DFT results

r2SCAN+rVV10 shifted to the HSE06 gap predicts that SbI2F6 (#2) has a refractive index at long wavelengths of 2.02, an electronic permittivity of 4.08, a refractive index at 589 nm of 2.40, a birefringence at long wavelengths of 0.691, a birefringence at 589 nm of 1.401 and an onset of direct absorption at 1 per μm of 1.30 eV. r2SCAN shifted to the HSE06 gap gives scheelite-type ZnCaF4 a refractive index at long wavelengths of 1.47, an electronic permittivity of 2.17, a refractive index at 589 nm of 1.48, a birefringence at long wavelengths of 0.006, a birefringence at 589 nm of 0.007 and a Abbe number of 97. When it is measured, the refractive index is 1.465 (at 589 nm, middle principal value). r2SCAN shifted to the HSE06 gap+SOC gives BiBaTe2F (#129) a refractive index at long wavelengths of 5.15, an electronic permittivity of 26.6, a birefringence at long wavelengths of 2.565, a birefringence at 589 nm of 1.810 and an onset of direct absorption at 1 per μm of 0.58 eV. r2SCAN+rVV10 shifted to the HSE06 gap gives RbAgZrSe3 (P21/m) a refractive index at long wavelengths of 2.66, an electronic permittivity of 7.10, a refractive index at 589 nm of 3.17, a birefringence at long wavelengths of 0.287, a birefringence at 589 nm of 0.741 and an onset of direct absorption at 1 per μm of 1.61 eV. r2SCAN shifted to the HSE06 gap gives NpSc2Ca3N6 (#12) a refractive index at long wavelengths of 2.58, an electronic permittivity of 6.66, a refractive index at 589 nm of 2.75, a birefringence at long wavelengths of 0.148, a birefringence at 589 nm of 0.190 and a Abbe number of 11. r2SCAN+rVV10 shifted to the HSE06 gap predicts that C10H8BrNO3 (#4) has a refractive index at long wavelengths of 1.83, an electronic permittivity of 3.35, a refractive index at 589 nm of 1.89, a birefringence at long wavelengths of 0.435, a birefringence at 589 nm of 0.510 and a Abbe number of 17. r2SCAN shifted to the HSE06 gap gives Mo6ZrS8 (#148) a refractive index at long wavelengths of 4.82, an electronic permittivity of 23.3, a refractive index at 589 nm of 4.18, a birefringence at long wavelengths of 0.914, a birefringence at 589 nm of 0.417 and an onset of direct absorption at 1 per μm of 0.75 eV. r2SCAN+U shifted to the HSE06 gap gives Co2Ac3NaO9 (#150) a refractive index at long wavelengths of 2.45, an electronic permittivity of 6.00, a refractive index at 589 nm of 2.71, a birefringence at long wavelengths of 0.022, a birefringence at 589 nm of 0.028 and an onset of direct absorption at 1 per μm of 2.65 eV. r2SCAN shifted to the HSE06 gap+SOC predicts that SnAt2 (P63mc) has a refractive index at long wavelengths of 3.21, an electronic permittivity of 10.3, a refractive index at 589 nm of 3.99, a birefringence at long wavelengths of 0.217, a birefringence at 589 nm of 0.491 and an onset of direct absorption at 1 per μm of 1.11 eV. r2SCAN+U+rVV10 shifted to the HSE06 gap predicts that Os2CoF12 (#2) has a refractive index at long wavelengths of 1.71, an electronic permittivity of 2.92, a refractive index at 589 nm of 1.74, a birefringence at long wavelengths of 0.024, a birefringence at 589 nm of 0.027 and a Abbe number of 29. r2SCAN shifted to the HSE06 gap gives OsBaRb2O4 (#82) a refractive index at long wavelengths of 2.00, an electronic permittivity of 4.01, a refractive index at 589 nm of 2.09, a birefringence at long wavelengths of 0.195, a birefringence at 589 nm of 0.231 and an onset of direct absorption at 1 per μm of 1.91 eV. r2SCAN shifted to the HSE06 gap predicts that CuRbO2 (#63) has a refractive index at long wavelengths of 1.84, an electronic permittivity of 3.40, a refractive index at 589 nm of 1.92, a birefringence at long wavelengths of 0.553, a birefringence at 589 nm of 0.669 and a Abbe number of 14. r2SCAN shifted to the HSE06 gap+SOC gives K3AtBr2 (P-3m1) a refractive index at long wavelengths of 1.71, an electronic permittivity of 2.93, a refractive index at 589 nm of 1.75, a birefringence at long wavelengths of 0.002, a birefringence at 589 nm of 0.001 and a Abbe number of 22. r2SCAN+rVV10 shifted to the HSE06 gap predicts that Zr6CI12 (#148) has a refractive index at long wavelengths of 3.07, an electronic permittivity of 9.42, a refractive index at 589 nm of 3.23, a birefringence at long wavelengths of 0.072, a birefringence at 589 nm of 0.110 and an onset of direct absorption at 1 per μm of 0.75 eV. r2SCAN+rVV10 shifted to the HSE06 gap predicts that Rb5H4At (#12) has a refractive index at long wavelengths of 1.66, an electronic permittivity of 2.77, a refractive index at 589 nm of 1.72, a birefringence at long wavelengths of 0.024, a birefringence at 589 nm of 0.029 and a Abbe number of 17. r2SCAN+U shifted to the HSE06 gap gives Li5NiMn2O8 (C2/m) a refractive index at long wavelengths of 2.25, an electronic permittivity of 5.07, a refractive index at 589 nm of 2.38, a birefringence at long wavelengths of 0.201, a birefringence at 589 nm of 0.246 and a Abbe number of 11. r2SCAN+rVV10 shifted to the HSE06 gap gives InTeI (#14) a refractive index at long wavelengths of 2.55, an electronic permittivity of 6.50, a refractive index at 589 nm of 2.85, a birefringence at long wavelengths of 0.166, a birefringence at 589 nm of 0.250 and an onset of direct absorption at 1 per μm of 2.54 eV. r2SCAN+rVV10 shifted to the HSE06 gap gives ordered AgSn0.5Ge0.5Se2 (#31) a refractive index at long wavelengths of 3.16, an electronic permittivity of 9.97, a birefringence at long wavelengths of 0.980, a birefringence at 589 nm of 0.806 and an onset of direct absorption at 1 per μm of 1.71 eV. r2SCAN+rVV10 shifted to the HSE06 gap predicts that PdCs3Cl5 (#127) has a refractive index at long wavelengths of 1.72, an electronic permittivity of 2.96, a refractive index at 589 nm of 1.76, a birefringence at long wavelengths of 0.055, a birefringence at 589 nm of 0.064 and a Abbe number of 27. r2SCAN+U+rVV10 shifted to the HSE06 gap predicts that Tc2CoO8 (#164) has a refractive index at long wavelengths of 2.17, an electronic permittivity of 4.72, a refractive index at 589 nm of 2.29, a birefringence at long wavelengths of 0.035, a birefringence at 589 nm of 0.060 and a Abbe number of 13. r2SCAN shifted to the HSE06 gap gives V2Te2O9 (#43) a refractive index at long wavelengths of 2.24, an electronic permittivity of 5.00, a refractive index at 589 nm of 2.33, a birefringence at long wavelengths of 0.060, a birefringence at 589 nm of 0.063 and a Abbe number of 17. r2SCAN+U+rVV10 shifted to the HSE06 gap predicts that RbBiNiBr6 (P312) has a refractive index at long wavelengths of 1.96, an electronic permittivity of 3.85, a refractive index at 589 nm of 2.04, a birefringence at long wavelengths of 0.075, a birefringence at 589 nm of 0.090 and a Abbe number of 17. r2SCAN shifted to the HSE06 gap predicts that CuTa2P6O21 (#14) has a refractive index at long wavelengths of 1.64, an electronic permittivity of 2.69, a refractive index at 589 nm of 1.66, a birefringence at long wavelengths of 0.034, a birefringence at 589 nm of 0.037 and a Abbe number of 60. r2SCAN shifted to the HSE06 gap gives LaH(CN2) (#11) a refractive index at long wavelengths of 2.15, an electronic permittivity of 4.64, a refractive index at 589 nm of 2.23, a birefringence at long wavelengths of 0.612, a birefringence at 589 nm of 0.680 and a Abbe number of 22. r2SCAN+rVV10 shifted to the HSE06 gap gives ZnN4H8Te (#4) a refractive index at long wavelengths of 1.97, an electronic permittivity of 3.88, a refractive index at 589 nm of 2.04, a birefringence at long wavelengths of 0.116, a birefringence at 589 nm of 0.137 and a Abbe number of 19. r2SCAN shifted to the HSE06 gap gives YAl2N3 (Cmc21) a refractive index at long wavelengths of 2.18, an electronic permittivity of 4.76, a refractive index at 589 nm of 2.25, a birefringence at long wavelengths of 0.040, a birefringence at 589 nm of 0.041 and a Abbe number of 26. r2SCAN+rVV10 shifted to the HSE06 gap gives Na2GeO2(OH)2·5H2O (#4) a refractive index at long wavelengths of 1.51, an electronic permittivity of 2.28, a refractive index at 589 nm of 1.52, a birefringence at long wavelengths of 0.005, a birefringence at 589 nm of 0.005 and a Abbe number of 66. r2SCAN shifted to the HSE06 gap gives Zr6SrO2F22 (#186) a refractive index at long wavelengths of 1.67, an electronic permittivity of 2.79, a refractive index at 589 nm of 1.68, a birefringence at long wavelengths of 0.045, a birefringence at 589 nm of 0.049 and a Abbe number of 64. r2SCAN+rVV10 shifted to the HSE06 gap gives Ru2Rb4OCl10 (#139) a refractive index at long wavelengths of 2.26, an electronic permittivity of 5.09, a refractive index at 589 nm of 3.17, a birefringence at long wavelengths of 0.990, a birefringence at 589 nm of 3.270 and an onset of direct absorption at 1 per μm of 1.88 eV. r2SCAN shifted to the HSE06 gap gives NbEuNaKO5 (#129) a refractive index at long wavelengths of 1.82, an electronic permittivity of 3.33, a refractive index at 589 nm of 1.86, a birefringence at long wavelengths of 0.027, a birefringence at 589 nm of 0.034 and a Abbe number of 34. r2SCAN shifted to the HSE06 gap gives dolomite-type Mg0.5Cd0.5CO3 (#148) a refractive index at long wavelengths of 1.70, an electronic permittivity of 2.90, a refractive index at 589 nm of 1.72, a birefringence at long wavelengths of 0.192, a birefringence at 589 nm of 0.202 and a Abbe number of 60. r2SCAN shifted to the HSE06 gap gives HfO2 (Pbcn) a refractive index at long wavelengths of 2.02, an electronic permittivity of 4.09, a refractive index at 589 nm of 2.05, a birefringence at long wavelengths of 0.060, a birefringence at 589 nm of 0.063 and a Abbe number of 48. Experimentally, HfO2 (phase not stated) has a refractive index of 2.08 (at 600 nm, 298 K) and an electronic permittivity of 4 (from refractive index squared).